Calculated properties

SrMgSi (No. 62) | r²SCAN | one-dimensional rms displacement of Sr atoms at 298 K 0.100 Å | one-dimensional rms displacement of Mg atoms at 298 K 0.103 Å | one-dimensional rms displacement of Si atoms at 298 K 0.093 Å
Sr₂ZnO₃ (No. 15) | r²SCAN | one-dimensional rms displacement of Sr atoms at 298 K 0.087 Å | one-dimensional rms displacement of Zn atoms at 298 K 0.078 Å | one-dimensional rms displacement of O atoms at 298 K 0.099 Å
ilmenite-type MnSnO₃ | r2SCAN+U | one-dimensional rms displacement of Mn atoms at 298 K 0.080 Å | one-dimensional rms displacement of Sn atoms at 298 K 0.063 Å | one-dimensional rms displacement of O atoms at 298 K 0.078 Å
Cd₃ZnO₄ (No. 215) | r²SCAN | one-dimensional rms displacement of Cd atoms at 298 K 0.127 Å | one-dimensional rms displacement of Zn atoms at 298 K 0.118 Å | one-dimensional rms displacement of O atoms at 298 K 0.122 Å